First-principles data

| formula | symmetry | theory | result |
|---|---|---|---|
| InSiAsO$_6$ | P312 | r2SCAN | volume of the conventional unit cell 89.64 Å³; number of atoms in the cell 9 |
| Sn$_3$PF$_3$ | R3c | r2SCAN | volume of the conventional unit cell (hexagonal axes) 878.6 Å³; number of formula units Z 6 |
| Ta$_8$Cu$_{23}$NaSe$_{32}$ | P$\bar{4}$2m | r2SCANh | volume of the conventional unit cell (Z = 1) 1506 Å³; volume per atom 23.53 Å³ |
| SnPb$_3$SSe$_3$ | Cm | PBEsol | volume of the conventional unit cell (Z = 2) 434.9 Å³ |
| GaBNAs | P-6m2 | r2SCAN+D3(BJ) | volume of the conventional unit cell 70.02 Å³; number of formula units Z 1 |
| Ruddlesden-Popper ZrBa$_2$O$_4$ | - | PET-MAD-S 1.6 (machine-learned potential) | volume of the conventional unit cell (Z = 2) 236.8 Å³; volume per atom 16.91 Å³ |
| Al$_4$Ga$_2$O$_9$ | P$\bar{3}$c1 | r2SCAN | volume of the conventional unit cell (Z = 2) 266.1 Å³ |
| AlMn$_2$O$_2$F$_3$ | P$\bar{1}$ | r2SCAN+U | volume of the conventional unit cell 382.7 Å³; number of atoms in the cell 32 |
| Si2(CN2)N2 | Aea2 | r2SCAN | volume of the conventional unit cell (28 atoms) 369.3 Å³ |
| In5P2As2Sb | R3m | LDA | volume of the conventional unit cell (hexagonal axes, 30 atoms) 830.2 Å³ |
| monoclinic CaSi$_2$O$_5$ | - | r2SCAN+D4 | volume of the conventional unit cell 319.0 Å³; number of formula units Z 4 |
| lithium nickel dioxide (LiNiO$_2$) | P4/mmm | PBE | volume of the conventional unit cell 32.18 Å³; number of atoms in the cell 4 |
| MoVC$_2$ | P4/mmm | r2SCAN | volume of the conventional unit cell 38.89 Å³; number of atoms in the cell 4 |
| Be$_4$Ir$_3$NiLa | P4/mmm | r2SCAN | volume of the conventional unit cell (9 atoms) 119.0 Å³; volume per atom 13.22 Å³ |
| NiZn$_7$Pt | Fmm2 | r2SCAN | volume of the conventional unit cell (Z = 4) 486.5 Å³ |
| Na$_2$KCsTe$_2$ | P$\bar{3}$m1 | HSE06 | volume of the conventional unit cell 227.1 Å³; number of formula units Z 1; volume per atom 37.86 Å³ |
| Re$_2$VCa$_2$TlO$_{12}$ | C2/c | r2SCAN | volume of the conventional unit cell (72 atoms) 1011 Å³ |
| TmCe$_2$Rb$_3$S$_6$ | C2/m | r2SCAN+rVV10 | volume of the conventional unit cell (Z = 2) 681.8 Å³; volume per atom 28.41 Å³ |
| tantalum disulphide (TaS$_2$) | Cm | rev-vdW-DF2 | volume of the conventional unit cell (12 atoms) 229.4 Å³; volume per atom 19.12 Å³ |
| wurtzite aluminium nitride | - | PET-MAD-S 1.6 (machine-learned potential) | volume of the conventional unit cell 41.63 Å³; number of formula units Z 2 |
| InSbS$_3$ | Pmn2$_1$ | r2SCAN+rVV10 | volume of the conventional unit cell (20 atoms) 491.0 Å³ |
| BiAgLi$_2$ | Fm$\bar{3}$m | RPBE | volume of the conventional unit cell (16 atoms) 318.7 Å³ |
| MnCu$_4$Te$_4$ | I$\bar{4}$2m | r2SCAN | volume of the conventional unit cell (Z = 2) 420.8 Å³ |
| Bi$_2$NiTi$_8$ | C2/m | r2SCAN | volume of the conventional unit cell (Z = 2) 389.6 Å³; volume per atom 17.71 Å³ |